DFT results

Compound & Symmetry & Theory & Debye temperature from elastic constants [K] \\
\hline
VAu6Ni & P4/mmm & MACE-MPA-0 (machine-learned potential) & 183.8 \\